Simulation summary

ScMnNi2 (P4/mmm), (101) surface; DFT-r2SCAN; electron work function: 3.9 eV
TlSr2CaCu2O7 (P4/mmm), (103) surface; DFT-r2SCAN; electron work function: 5.7 eV